SrBi$_{2}$Te$_{4}$ (R$\bar{3}$m) was studied in PBEsol, where its total spin moment per formula unit equals 0.00 μB.

Within r²SCAN+U, SrCo$_{2}$SbF$_{8}$ (P$\bar{1}$) is found to have a total magnetic moment of 5.00 μB per formula unit.

AgTiV$_{2}$O$_{6}$ (Cm) was studied in PBEsol (remark: another spin order may be lower), where its magnetic moment equals 3.0 μB per formula unit.

Pt$_{3}$Ga$_{2}$Si$_{4}$ (P4/mbm) was studied in r2SCAN, where its magnetic moment equals 0.00 μB per formula unit.

LaRhPtSi (Cmcm) was studied in r2SCAN, where its net moment per formula unit equals 0.00 μB.

CuAuSiTe3 (P21) was studied in r2SCAN, where its total spin moment per formula unit equals 0.00 μB.

Within PBEsol, MgCrB$_{4}$ (Pbam) is found to have a magnetic moment of 0.00 μB per formula unit.

Within r2SCAN, MgSeO$_{4}$ (Cmcm) is found to have a total magnetic moment of 0.00 μB/formula unit.

Within r²SCAN+rVV10, Si$_{3}$P$_{4}$ (P$\bar{3}$m1) is found to have a magnetic moment of 0.00 μB per formula unit.

CePt$_{2}$Al$_{2}$ (P4/nmm) was studied in PBEsol (remark: other calculations of this phase find no net moment), where its total magnetic moment per formula unit equals 0.58 μB.

Within r2SCAN, LaGa$_{3}$O$_{3}$ (Pc) is found to have a total magnetic moment per formula unit of 0.00 Bohr magnetons.

Within LDA, Ti$_{3}$VS$_{3}$Se$_{5}$ (P3m1) (remark: another spin order may be lower) is found to have a magnetic moment per formula unit of 0.54 μB.

K$_{4}$Mn$_{3}$F$_{12}$ (P2/m) was studied in r²SCAN+U (remark: the magnetic order is undecided), where its magnetic moment equals 0.00 μB per formula unit.

AgBiS$_{2}$ (Pnma) was studied in r²SCAN+D4, where its net magnetic moment equals 0.00 μB per formula unit.

Lu$_{2}$Pd$_{4}$TlBi (P4/mmm) was studied in r2SCAN, where its total spin moment per formula unit equals 0.00 μB.

WMo$_{3}$O$_{8}$ (R$\bar{3}$) was studied in LAK (remark: another spin order may be lower), where its magnetic moment per formula unit equals 8.00 μB.

Within r2SCAN, NaHgIn$_{4}$ (Cmmm) is found to have a total magnetic moment of 0.00 μB per formula unit.

VHf$_{2}$S$_{2}$Se$_{4}$ (C2) was studied in HSE06 (remark: another spin order may be lower), where its total spin moment equals 1.00 μB/formula unit.

Within HSE03, TiMnIrRu (P42/mmc) (remark: another spin order may be lower) is found to have a total magnetic moment per formula unit of 4.13 μB.

Within r2SCAN, Na$_{6}$In$_{5}$SnSb$_{6}$ (P31m) is found to have a magnetic moment per formula unit of 0.00 μB.

Within r²SCAN+rVV10, Sc$_{2}$S (P$\bar{3}$m1) is found to have a total magnetic moment of 0.00 μB/formula unit.

Within r2SCAN, BaZr$_{9}$C$_{6}$O$_{6}$ (C2/m) is found to have a net moment per formula unit of 0.00 μB.

Within r2SCAN, CsPbPO$_{4}$ (Pnma) is found to have a net magnetic moment of 0.00 μB per formula unit.

GdAuSb (P6$_{3}$/mmc) was studied in r2SCAN, where its total spin moment equals 0.00 μB/formula unit.